[DFT-PBEsol] BeMg3C4N8 (I222, orthorhombic): energy of mixing from BeCN2 and MgCN2 in the I-4m2 structure = -3.387 meV/atom